1. HfVO4 (C2/m, no. 12): HSE calculated E_gap 3.1 eV
2. Ca2SeF2 (I4/mmm, no. 139): r²SCAN calculated E_gap 3.2 eV
3. TiP4O12 (Pbcn, no. 60): HSE calculated E_gap 4.6 eV
4. Sr3As2O (Pbam, no. 55): HSE calculated E_gap 1.3 eV
5. CSe2 (P42/mnm, no. 136), pressure: 1.5 GPa: PBEsol+D3(BJ)+SOC calculated E_gap 1.6 eV
6. KCaAsS4 (P21/m, no. 11): HSE calculated E_gap 3.0 eV
7. Ba2NbMoO6 (Fm-3m, no. 225), pressure: 10 GPa: r²SCAN (remark: not the ground state) calculated E_gap 0.0 eV
8. HfZrIn (P4/nmm, no. 129): LDA (VWN) calculated E_gap 0.0 eV
9. Rb2HAsO4·6H2O (Cc): HSE calculated E_gap 6.2 eV
10. SrSc2HfO6 (P4/mmm, no. 123): GGA-PBEsol calculated E_gap 1.6 eV
11. SnMo3S6Te2 (P3m1, no. 156): r2SCAN+D3(BJ) calculated E_gap 0.0 eV
12. ordered Hf0.5Zr0.5SnSe4 (P-1, no. 2): HSE06+D3(BJ) (remark: doubtful) calculated E_gap 0.2 eV
13. La2GaAl2Ge (P-6m2, no. 187): HSE calculated E_gap 0.0 eV
14. Ba3As2S7 (C2/c): r2SCAN+rVV10 calculated E_gap 2.3 eV
15. TaFe4Ir (F-43m): HSE calculated E_gap 0.0 eV
16. PdTe2Se2 (C2/m): HSE calculated E_gap 0.0 eV
17. Sr3BiO6 (R-3, no. 148), uniaxially strained by -0.5% along [0001]: DFT-LDA calculated E_gap 0.0 eV
18. NbCr2C2N (Amm2, no. 38): optPBE-vdW calculated E_gap 0.0 eV
19. C22H32N4O4 (P-1): HSE calculated E_gap 4.3 eV
20. SrMgPt2Sn (I-4m2, no. 119): HSE calculated E_gap 0.0 eV
21. NiAsTe (P21/c, no. 14): r²SCAN calculated E_gap 0.0 eV
22. Sc2SiO2 (I4/mmm): HSE calculated E_gap 0.0 eV
23. CdBeSe2 (Pna21, no. 33): GW (G0W0@r2SCAN) calculated E_gap 3.2 eV
24. CoRh3Bi4P4 (P1): GGA-PBEsol calculated E_gap 0.0 eV
25. MgSeO4 (Cmcm, no. 63): HSEsol calculated E_gap 5.5 eV
26. RhIrO4 (I41md, no. 109): r²SCAN calculated E_gap 0.0 eV
27. ErCl3 (C2/m): HSE (remark: 4f levels left out) calculated E_gap 6.0 eV
28. SrCaAgAs (F-43m, no. 216): r²SCAN (remark: doubtful: the gap is so narrow that the bands may be crossed or inverted) calculated E_gap 0.1 eV
29. CaTa2O6 (C2/m): PBEsol+U calculated E_gap 4.1 eV; vs measured: CaTa2O6 (phase not stated): band gap 4.0 eV
30. (110)-oriented MgZr2Mo surface (P4/mmm, no. 123), 7.2 Å thick layer: HSE12s calculated E_gap 0.0 eV
31. Hg2Mg2STe2Se (Amm2), on the lattice of Cd2Mg2STe2Se: Hartree-Fock+SOC calculated E_gap 6.3 eV
32. BaZn2 (C2/c, no. 15): HSE calculated E_gap 0.0 eV